Computed values

Cu$_{10}$CaBa (Pmmm, #47) by r2SCAN => colour CIELAB (L*) 81, colour CIELAB (a*) 1, colour CIELAB (b*) 6, colour CIELAB (C*) 6
ScRuPdSn (F-43m) by r2SCAN => colour CIELAB (L*) 72, colour CIELAB (a*) 0.00, colour CIELAB (b*) 0.00, colour CIELAB (C*) 0.00
UCe$_{3}$O$_{8}$ (R-3m, #166) by r2SCAN+U => colour CIELAB (L*) 52, colour CIELAB (a*) 1, colour CIELAB (b*) -8, colour CIELAB (C*) 8
Sn$_{7}$Ru$_{2}$Y$_{3}$ (Cmmm, #65) by r2SCAN => colour CIELAB (L*) 77, colour CIELAB (a*) -1, colour CIELAB (b*) 1, colour CIELAB (C*) 1
PtIr$_{4}$Rh$_{5}$ (P4/mmm, #123) by r2SCAN => colour CIELAB (L*) 91, colour CIELAB (a*) -1, colour CIELAB (b*) 2, colour CIELAB (C*) 2
ZnBa$_{3}$Te$_{2}$O$_{9}$ (P-3m1, #164) by r2SCAN => colour CIELAB (L*) 38, colour CIELAB (a*) 0.00, colour CIELAB (b*) 1, colour CIELAB (C*) 1
Sc2PtZn (P4/mmm) by r2SCAN => colour CIELAB (L*) 73, colour CIELAB (a*) 6, colour CIELAB (b*) 12, colour CIELAB (C*) 13
Ag$_{4}$Mg$_{3}$Y (P4/mmm, #123) by r2SCAN => colour CIELAB (L*) 88, colour CIELAB (a*) -1, colour CIELAB (b*) 7, colour CIELAB (C*) 7
Ca3LaB24 (Cmmm) by r2SCAN => colour CIELAB (L*) 59, colour CIELAB (a*) -4, colour CIELAB (b*) -6, colour CIELAB (C*) 8
W2Ni5Ir2 (P-1) by r2SCAN => colour CIELAB (L*) 82, colour CIELAB (a*) 1, colour CIELAB (b*) -1, colour CIELAB (C*) 1
Pt$_{2}$MnTa (P4/mmm, #123) by r2SCAN => colour CIELAB (L*) 80, colour CIELAB (a*) 1, colour CIELAB (b*) 0.00, colour CIELAB (C*) 1
Pt$_{3}$PdCa$_{2}$Si$_{4}$ (P-4m2, #115) by r2SCAN => colour CIELAB (L*) 82, colour CIELAB (a*) -4, colour CIELAB (b*) 12, colour CIELAB (C*) 12